First-principles data

When Ge2K2Mg2O7 [P-31m] is calculated with r2SCAN shifted to the HSE06 gap, the long-wavelength limit of the optical refractive index n∞ is 1.72, the electronic contribution to the dielectric constant is 2.96, the 589 nm refractive index is 1.74, the birefringence Δn at long wavelengths is 0.032, the birefringence (λ = 589 nm) is 0.034 and the Abbe number is 52.
We ran r2SCAN+rVV10 shifted to the HSE06 gap on BaS4Y2 [Cmcm] and found that its long-wavelength limit of the optical refractive index n∞ is 2.34, its electronic contribution to the dielectric constant is 5.48, its 589 nm refractive index is 2.47, its birefringence Δn at long wavelengths is 0.023, its birefringence (λ = 589 nm) is 0.031 and its direct-transition absorption onset at α = 1 × 10⁴ cm⁻¹ is 2.96 eV.
When BaLaTcN4 [P21/m] is calculated with r2SCAN shifted to the HSE06 gap, the long-wavelength limit of the optical refractive index n∞ is 2.46, the electronic contribution to the dielectric constant is 6.05, the 589 nm refractive index is 2.62, the birefringence Δn at long wavelengths is 0.121, the birefringence (λ = 589 nm) is 0.143 and the Abbe number is 11.
We ran r2SCAN shifted to the HSE06 gap on BiLaNi [F-43m] and found that its long-wavelength limit of the optical refractive index n∞ is 4.17, its electronic contribution to the dielectric constant is 17.4, its 589 nm refractive index is 4.61, its direct-transition absorption onset at α = 1 × 10⁴ cm⁻¹ is 1.42 eV, its calculated blueshift of the absorption onset from the bandgap is 0.87 eV and its direct-transition absorption onset at α = 10 × 10⁴ cm⁻¹ is 1.62 eV.
We ran r2SCAN+rVV10 shifted to the HSE06 gap on C26H28N4O10 [P-1] and found that its long-wavelength limit of the optical refractive index n∞ is 1.79, its electronic contribution to the dielectric constant is 3.21, its 589 nm refractive index is 1.91, its birefringence Δn at long wavelengths is 0.353, its birefringence (λ = 589 nm) is 0.551 and its direct-transition absorption onset at α = 1 × 10⁴ cm⁻¹ is 2.61 eV.
When RbCdAlF6 [Imma] is calculated with r2SCAN shifted to the HSE06 gap, the long-wavelength limit of the optical refractive index n∞ is 1.43, the electronic contribution to the dielectric constant is 2.05, the 589 nm refractive index is 1.44, the birefringence Δn at long wavelengths is 0.008, the birefringence (λ = 589 nm) is 0.008 and the Abbe number is 96.
We ran r2SCAN shifted to the HSE06 gap on AgCaGe2O6 [C2/c] and found that its long-wavelength limit of the optical refractive index n∞ is 1.94, its electronic contribution to the dielectric constant is 3.76, its 589 nm refractive index is 2.27, its birefringence Δn at long wavelengths is 0.192, its birefringence (λ = 589 nm) is 0.265 and its direct-transition absorption onset at α = 1 × 10⁴ cm⁻¹ is 2.11 eV.
When RbS2SeSn [P-1] is calculated with r2SCAN+rVV10 shifted to the HSE06 gap, the long-wavelength limit of the optical refractive index n∞ is 2.33, the electronic contribution to the dielectric constant is 5.43, the 589 nm refractive index is 2.52, the birefringence Δn at long wavelengths is 0.385, the birefringence (λ = 589 nm) is 0.543 and the direct-transition absorption onset at α = 1 × 10⁴ cm⁻¹ is 2.46 eV.
When Cs2F5Yb [C2/m] is calculated with r2SCAN shifted to the HSE06 gap, the long-wavelength limit of the optical refractive index n∞ is 1.42, the electronic contribution to the dielectric constant is 2.02, the 589 nm refractive index is 1.43, the birefringence Δn at long wavelengths is 0.010, the birefringence (λ = 589 nm) is 0.010 and the Abbe number is 150.
We ran r2SCAN+rVV10 shifted to the HSE06 gap on C10H22N2O4Zn [C2/c] and found that its long-wavelength limit of the optical refractive index n∞ is 1.58, its electronic contribution to the dielectric constant is 2.49, its 589 nm refractive index is 1.59, its birefringence Δn at long wavelengths is 0.055, its birefringence (λ = 589 nm) is 0.058 and its Abbe number is 65.
When Cl6MgNaSb [P-31c] is calculated with r2SCAN+rVV10 shifted to the HSE06 gap, the long-wavelength limit of the optical refractive index n∞ is 1.93, the electronic contribution to the dielectric constant is 3.74, the 589 nm refractive index is 2.00, the birefringence Δn at long wavelengths is 0.052, the birefringence (λ = 589 nm) is 0.056 and the Abbe number is 18.
We ran r2SCAN shifted to the HSE06 gap on K3SbO3 [P213] and found that its long-wavelength limit of the optical refractive index n∞ is 1.75, its electronic contribution to the dielectric constant is 3.05, its 589 nm refractive index is 1.79, its Abbe number is 22, its direct-transition absorption onset at α = 1 × 10⁴ cm⁻¹ is 4.41 eV and its calculated blueshift of the absorption onset from the bandgap is 0.00 eV.
We ran r2SCAN+U shifted to the HSE06 gap on Ca3Mn2Si3O12 [I41/a] and found that its long-wavelength limit of the optical refractive index n∞ is 1.85, its electronic contribution to the dielectric constant is 3.40, its 589 nm refractive index is 1.89, its birefringence Δn at long wavelengths is 0.010, its birefringence (λ = 589 nm) is 0.013 and its Abbe number is 21.
When C23H38N2O [C2] is calculated with r2SCAN+rVV10 shifted to the HSE06 gap, the long-wavelength limit of the optical refractive index n∞ is 1.61, the electronic contribution to the dielectric constant is 2.60, the 589 nm refractive index is 1.63, the birefringence Δn at long wavelengths is 0.042, the birefringence (λ = 589 nm) is 0.045 and the Abbe number is 63.
We ran r2SCAN shifted to the HSE06 gap with spin–orbit coupling on BiMgRbTe3 [P21/m] and found that its long-wavelength limit of the optical refractive index n∞ is 3.04, its electronic contribution to the dielectric constant is 9.27, its 589 nm refractive index is 3.19, its birefringence Δn at long wavelengths is 0.537, its birefringence (λ = 589 nm) is 0.774 and its direct-transition absorption onset at α = 1 × 10⁴ cm⁻¹ is 1.37 eV.
We ran r2SCAN+U shifted to the HSE06 gap on B2NiO6Pt [R-3] and found that its long-wavelength limit of the optical refractive index n∞ is 2.15, its electronic contribution to the dielectric constant is 4.63, its 589 nm refractive index is 2.22, its birefringence Δn at long wavelengths is 0.162, its birefringence (λ = 589 nm) is 0.185 and its Abbe number is 21.